Computed values

(HNO3)(XeF2) in Pnma, orthorhombic was studied in r²SCAN+rVV10, where its average on-site harmonic force constant for xenon equals 210 N/m, its average on-site harmonic force constant for nitrogen equals 962 N/m, its average on-site harmonic force constant for hydrogen equals 247 N/m, its average on-site harmonic force constant for oxygen equals 455 N/m and its average on-site harmonic force constant for fluorine equals 104 N/m.

Mg2NiO3 in Immm, orthorhombic was studied in r²SCAN+U, where its average on-site harmonic force constant for magnesium equals 188 N/m, its average on-site harmonic force constant for nickel equals 210 N/m and its average on-site harmonic force constant for oxygen equals 195 N/m.